Simulation summary

formula, space group, method, result
Mn3Cu4Ge2, "P-62m, no. 189", PBEsol, C13 98.17 GPa; C33 190.8 GPa; C44 71.16 GPa; maximum site-projected spin moment 2.967 Bohr magnetons; νH 0.298; aggregate compressional wave velocity VP 5.165 km/s
PtZn3, "P4/mmm, no. 123", PBEsol, C13 116.2 GPa; C33 116.6 GPa; C44 36.97 GPa; polarization-averaged intraband plasma energy 7.630 eV; Drude plasma frequency for light polarized in the basal plane 7.095 eV; ωp ∥ c 8.600 eV